Computed values

GGA-PBEsol predicts that β1-ZnNi has a minimum optical phonon frequency ω_min at the Γ point (imaginary modes negative) of 224.8 cm-1, an average linear CTE at room temperature of 12.94 ×10⁻⁶ K⁻¹, a Grüneisen parameter at room temperature of 1.974, a constant-pressure heat capacity at room temperature of 48.08 J/(mol K) and a 298.15 K entropy of 60.78 J/(mol K). When ScSi (Cmcm) is measured, the linear thermal expansion coefficient is 9.4 10⁻⁶/K (293 to 853 K). PET-OMAD-S (machine-learned potential) predicts that CrB-type ScSi has a minimum optical phonon frequency ω_min at the Γ point (imaginary modes negative) of 189.9 cm-1, an average linear CTE at room temperature of 9.282 ×10⁻⁶ K⁻¹, a Grüneisen parameter at room temperature of 1.390, a constant-pressure heat capacity at room temperature of 44.12 J/(mol K) and a 298.15 K entropy of 45.50 J/(mol K). r²SCAN, harmonic gives orthorhombic AlVB4 (space group Immm) an upper edge divided by lower edge of the lowest-frequency gap in the r2SCAN phonon spectrum (set to 1 without a gap) of 1, a DFT-r2SCAN zero point energy of 100.5 meV atom⁻¹ and a phonon entropy at 298 K calculated with r2SCAN of 66.0 J/(mol K). Experimentally, Ru (P63/mmc) has a linear thermal expansion coefficient of 6.7 10⁻⁶/K (polycrystal, 273 to 373 K). Experimentally, Ru (close-packed hexagonal, P63/mmc) has a standard entropy of 6.82 cal/(mol K). Experimentally, Ru (hcp, P63/mmc) has a heat capacity of 24.06 J/(mol K) (298 K). GGA-PBEsol gives cubic Ru (space group Fm-3m) an average linear CTE at room temperature of 7.575 ×10⁻⁶ K⁻¹, a Grüneisen parameter at room temperature of 2.597, a constant-pressure heat capacity at room temperature of 24.67 J/(mol K) and a 298.15 K entropy of 31.11 J/(mol K).